Computed values

* Cl1 Ho1 O3 Te1 [Pnma, No. 62], at 300 K: r²SCAN median group velocity of heat-carrying phonons along the direction of highest thermal conductivity 2.0 km s⁻¹, median lifetime of the phonons responsible for heat conduction along the easiest heat-flow direction 4.9 ps
* Ag2 Br2 Cl1 Na1 [Cmc21, No. 36]: r²SCAN + spin-orbit coupling energy separation between the VBM and the split-off band 0.076 eV, hole-band spin splitting 20 meV, valence-band spin-splitting coefficient α 0.23 eV Å, conduction-band spin splitting 0.00 meV
* Co2 Mn1 Sn1 [Fm-3m, No. 225], -3% uniaxial strain along [110]: r²SCAN+rVV10 density of electronic states g(E) within roughly 0.2 eV on either side of the Fermi level 0.389 states/eV per atom, Fermi-surface average of vF 5.162 10⁵ m/s, spin polarisation of the electronic states near the Fermi level 31.20 %, highest spin magnetic moment among all atomic sites 3.409 Bohr magnetons, strain energy 9.300 meV atom⁻¹, applied uniaxial stress (σ > 0 for tension) -7.626 GPa [experimental value: unstrained Co2 Mn1 Sn1 (L2_1, Fm-3m): ordered moment = 3.6 μB (for Mn)]
* Br7 Tl3 V1 [C2, No. 5]: r²SCAN+U+rVV10 worst-axis resistivity scaling figure of merit ρ0 × λ 700 ×10⁻¹⁶ Ω m², current spin polarisation P -16 %
* Ac1 Ce1 S4 Tl2 [P2/m, No. 10]: r²SCAN+rVV10 E_form -1.69 eV per atom
* Cl6 In3 Np1 [P21/c, No. 14]: r²SCAN+U onset of opposite-spin states below the top of the valence band 0.77 eV, CBM offset between the two spin channels 0.07 eV
* non-crystalline Ga2O3-ZnO-SnO2 (molar ratio 35.1:45.9:18.9): r²SCAN with HSE06's shift (remark: a learned potential made the glass) n (λ = 633 nm) 1.971
* Ag2 Mg1 Si1 Te4 [I-4, No. 82], temperature: 900, bands: hse06, carriers: electrons, doping: 19: perturbation theory (r²SCAN) ion-clamped dielectric constant passed to AMSET 7.9
* Ag6 In1 Sb1 [P-6m2, No. 187]: r²SCAN average volume per atom 18.9 Å3/atom
* DyWO4Br [P-1]: r²SCAN B/G ratio 2.15, longitudinal sound velocity vL 3.66 km s⁻¹, shear sound velocity 1.96 km s⁻¹, mean sound velocity vm 2.19 km s⁻¹, Debye temperature 249 K, κ_min 0.62 W/m·K
* ZnAs (010) covered by BaSiN2 (010): r²SCAN+rVV10 work of separation (WoS) 0.507 J/m², minimum interfacial distance 3.42 Å, interface dipole -2.12 eV
* Al1 Ge2 La1 [P-3m1, No. 164]: r²SCAN bulk modulus B 71 GPa
* Cs3 K1 Sn1 [I-43m, No. 217]: r²SCAN E_form -0.14 eV per atom
* 2H-tungsten(IV) sulfide [P63/mmc, No. 194], Zn_W, in the growth that favours it most: r²SCAN+rVV10 with HSE06 band edges (remark: further charges may be stable) formation energy ΔEf with the Fermi level at the center of the bandgap 3.84 eV
* Pb1 Pt1 Te1 [P213, No. 198]: GGA-PBEsol net magnetization 0.00 Bohr magnetons per atom
* Ag3 Nb1 Se4 [P-43m, No. 215]: r²SCAN+rVV10 crystal density 5.29 g/cc, decomposition energy ΔEd (compound minus competing phases) 23 meV atom⁻¹, atomisation energy per atom 3.82 eV per atom